Simulation summary

Crystal	Space group	Method	Result
La₆Zn₄CdSi	Cmmm, #65	PET-MAD-S 1.6 (machine-learned potential)	cell volume 640.4 Å³; number of atoms in the cell 24; volume per atom 26.68 Å³
Zr2HfSnTe8	P2/m	PBE+D3(BJ)	cell volume 358.0 Å³; number of atoms in the cell 12
Gd₂CoAl₃	P6₃/mmc, #194	r2SCAN meta-GGA	cell volume (12 atoms) 230.0 Å³
Y₂AsO₂	P3̄m1, #164	r2SCAN meta-GGA	cell volume (Z = 1) 88.10 Å³
CdZn2STe2	Cm	DFT (PBEsol)	cell volume 320.0 Å³; number of formula units Z 2; volume per atom 26.67 Å³
Ni₅Al₃	Cmmm, #65	r2SCAN meta-GGA	cell volume 181.4 Å³; number of atoms in the cell 16; volume per atom 11.34 Å³
SiC	Pmm2, #25	MEAM (force field)	cell volume (8 atoms) 84.46 Å³
B33 HfPt	Cmcm	rev-vdW-DF2	cell volume (8 atoms) 148.7 Å³
W₃NbC₄	Amm2, #38	r2SCAN meta-GGA	cell volume 170.9 Å³; number of formula units Z 2
CaZr₂Ir₂	I4/mmm, #139	r2SCAN meta-GGA	cell volume (Z = 2) 224.1 Å³
ordered Ge₀.₅Si₀.₅O₂	Pmn2₁, #31	SevenNet-l3i5 (machine-learned potential)	cell volume 106.0 Å³; number of atoms in the cell 12
Hg₆(PF₆)Te₄F₃	R3̄, #148	r2SCAN meta-GGA	cell volume (hexagonal axes) 3343 Å³; number of formula units Z 6